PET-OMat-S (machine-learned potential) gives hexagonal AgSn3 (space group P-6m2) a bulk modulus B_0 of 51 GPa.

GFN1-xTB (tight binding) predicts that monoclinic B6N5Sb (space group Cm) has a bulk modulus B_0 of 242 GPa.

DFT-r2SCAN gives TaW2N3 (space group P4/mmm) a bulk modulus B_0 of 348 GPa.

DFT-r2SCAN predicts that hexagonal YAgGe (space group P63mc) has a bulk modulus B_0 of 88 GPa.

DFT-PBE gives copper cobaltite spinel a bulk modulus B_0 of 196 GPa.

MACE-MPA-0 (machine-learned potential) gives TiSiO4 (space group I-4m2) (remark: doubtful: the cell's symmetry or starting geometry may have kept it from a lower structure) a bulk modulus B_0 of 105 GPa.

PET-OMat-S (machine-learned potential) gives tetragonal Ga2AlP2As (space group I-4m2) a bulk modulus B_0 of 72 GPa.

MACE-MPA-0 (machine-learned potential) predicts that orthorhombic ScTaPt2Ga2 (space group Pmc21) has a bulk modulus B_0 of 167 GPa.